Simulation summary

ordered In₀.₇₅Ga₀.₂₅P₀.₇₅Sb₀.₂₅ (space group Pmm2); MACE-MPA-0 (machine-learned potential); lowest optical phonon at the zone centre (negative if imaginary): 45.25 cm⁻¹
ZrP₂S₇ (space group Fddd); r2SCAN+rVV10; bulk modulus: 20 GPa
Au₂(SeO₃)₂(SeO₄) (space group Cmc2₁); r2SCAN+rVV10; electron mass (along b): 0.23 m_e; electron mass (along a): 1.2 m_e; electron mass (along c): 2.4 m_e
TiOBr (space group Pmmn); r2SCAN+U+rVV10; field gradient Vzz (Ti): -1.56 ×10²¹ V/m²; field gradient's asymmetry (Ti): 0.46; quadrupole coupling size (Ti): 9.31 MHz; highest NQR line (Ti): 1.95 MHz; field gradient Vzz (O): -1.91 ×10²¹ V/m²; field gradient's asymmetry (O): 0.45
InAl₃N₃Sb (space group Pm); r2SCAN meta-GGA; volume: 17 Å³ per atom
SiPN₃ (space group P2₁); diffusion Monte Carlo on cohesion (with LDA's fixed nodes); cohesive energy by diffusion Monte Carlo: 5.309 eV per atom
Ta₆Nb₆PdPt₃ (space group R3); r2SCAN meta-GGA; lattice constant a: 7.308 Å; lattice constant c: 17.93 Å; density: 14.02 g/cm³; mean distance to the nearest neighbour: 2.651 Å
glaserite-type Rb₁.₅Na₀.₅RuO₄; r2SCAN meta-GGA; gap slope with pressure: -9.3 meV/GPa; theoretical gap slope with log volume: 0.27 eV; theoretical least direct gap slope with log volume: 0.29 eV; log moment slope with log volume: 0.05; hydrostatic bulk modulus: 29.4 GPa
Cs2LuInI6 (space group P4/mmm), P4/mmm order with 67% unlike pairs; r2SCAN meta-GGA; energy relative to the Fm-3m order: 38.13 meV/atom
Sc₂In₄O₉ (space group P3̄c1), Mg_Sc center, growth conditions giving the lowest defect formation energy; r2SCAN with HSE06 band edges (remark: further charges may be stable); formation energy with Fermi level at valence band top (charge +1): 2.39 eV; formation energy with Fermi level at valence band top (charge 0): 1.73 eV; formation energy with Fermi level at valence band top (charge -1): 2.62 eV
TmMn₂Ge₂ (space group I4/mmm), biaxially strained by +3% in the (110) plane, cell otherwise fixed; DFT (PBEsol) (remark: doubtful); density of states within about 0.2 eV of the Fermi level: 2.374 states/eV per atom
CsCdAuS2 (space group Cmme); r2SCAN+rVV10 (remark: without LO-TO splitting); highest zone-center phonon frequency: 333 cm⁻¹
RhCo3 (space group Imm2); PET-OMat-S (machine-learned potential); volume: 12 Å³ per atom
CaC₂-III (space group C2/m); r2SCAN meta-GGA; electrons per atom (filled shells, C 2p): 3.3; band centre from the valence band top (filled shells, C 2p): -1.59 eV
Fm-3m PbTe(100) on P63/mmc BaAgP(10-10); r2SCAN+rVV10; work of separation: 0.72 J/m²; shortest distance across: 2.77 Å
SrAgZnGe2 (space group I-4m2); r2SCAN meta-GGA; unscreened plasma energy of free electrons: 4.64 eV; least unscreened plasma energy over polarisations: 4.32 eV; lowest plasmon: 13.41 eV; sunlight absorbed by an opaque piece: 49 %; daylight through a 10 nm film: 31 %; width of hyperbolic range: 0.00 eV